| crystal | space group | system | method | result |
|---|---|---|---|---|
| In₂LuSc | No. 123 | - | PBEsol | density of states within about 0.4 eV of the Fermi level 0.798 states/eV per atom; highest zone-centre vibration of the computed cell 213.4 cm⁻¹; energy of mixing from ScIn and LuIn in the P4/mmm structure 7.021 meV/atom |
| Ge₃Mo₄SiZr₄ | No. 6 | - | vdW-DF2 | density of states within about 0.4 eV of the Fermi level 0.491 states/eV per atom |
| BaMg₄Sr | No. 216 | V_Ba⁰ defect, 24 atoms per supercell | HSE06 | density of states within about 0.4 eV of the Fermi level 0.725 states/eV per atom |
| Si6CGe5 | Pm | Sn substituting for Ge (site 2 of 5), 1 in 20 | GFN1-xTB (tight binding) | density of states within about 0.4 eV of the Fermi level 0.119 states/eV per atom |